Simulation summary

Compound  Symmetry  Functional  Remark  Enthalpy of formation [eV atom⁻¹]  experiment
Ag$_4$SBr$_2$  #11  r²SCAN+rVV10  -  -0.23  -
AlPt$_8$  #139  HSE  doubtful: it includes the strain energy of another functional's geometry  -0.41  -
PtBa$_2$Sb$_2$  #12  r²SCAN+rVV10  -  -1.11  -
Fe$_4$MoNb  #216  r²SCAN  -  0.04  -
AlMn$_3$Ti$_2$  #65  r²SCAN  doubtful  -0.24  -
TaNb2C3  P63/mmc  r²SCAN  -  -0.64  -
rutile-type CrO$_2$  -  r²SCAN  -  -2.19  formation enthalpy -582 kJ/mol (298 K)
NaNiUS3  Cmcm  r²SCAN  -  -1.40  -
half-Heusler IrHfSb  -  r²SCAN+rVV10  -  -1.04  -
NaLiBaGaAlO2N2  P2/m  r²SCAN  -  -1.66  -
Ni2AgPb  Fm-3m  RPA@r²SCAN  doubtful: it includes the strain energy of another functional's geometry  0.17  -
Ni3In2Sb  P6/mmm  r²SCAN  -  -0.17  -
AcI$_3$  #176  r²SCAN+rVV10  -  -1.84  -
Zr$_2$PtS$_3$Se$_3$  #156  r²SCAN  doubtful: it includes the strain energy of another functional's geometry  -1.27  -
RuZrSb  #216  r²SCAN  -  -0.66  -
TlYTe4  P4/nbm  r²SCAN+rVV10  -  -0.82  -
Ga$_4$Ti$_2$Er  #139  r²SCAN  -  -0.61  -
AlWRu$_2$  #123  r²SCAN  -  -0.41  -
ZnBeLi$_2$Sb$_2$  #115  SOGGA  -  -0.20  -
V$_2$GaInO$_8$  #12  WC  doubtful: it includes the strain energy of another functional's geometry  -2.15  -
Bi$_2$SbGaS$_6$  #160  r²SCAN+D3(BJ)-ATM  -  -0.46  -
RuAu$_2$Br$_6$  #15  r²SCAN+rVV10  -  -0.20  -
Co$_8$WNb  #83  MACE-MPA-0 (machine-learned potential)  -  0.00  -
Zn$_2$HgCdS$_4$  #111  vdW-DF2  -  -0.67  -